Simulation summary

At the N12 level, K2AlH5 (P4/mmm) shows a conventional cell volume of 120.9 Å³ and a number of atoms in the cell of 8.